DFT results

- C1 Ca1 N2 [R-3m, #166]: evGW0 from PBE smallest direct gap from eigenvalue self-consistent GW0 6.43 eV
- double perovskite Ba2YSbO6: evGW0 from PBE smallest direct gap from eigenvalue self-consistent GW0 6.45 eV
- layered perovskite Ca2Nb2O7 [P2_1, #4]: evGW0 from r2SCAN smallest direct gap from eigenvalue self-consistent GW0 5.37 eV